First-principles data

Crystal	Symmetry	Functional	Result
C24H20N2O10Pb2	P-1	r²SCAN+rVV10	electron mass (at 26° from [11−1]) 1.6 m_e; electron mass (at 20° from [1−1−1]) 2.1 m_e; electron mass (at 18° from [101]) 4.4 m_e
Pd2As2O7	C2/c	DFT-r2SCAN	electron mass (at 12° from [101]) 1.1 m_e; electron mass (along b) 1.9 m_e; electron mass (at 14° from [10−1]) 2.2 m_e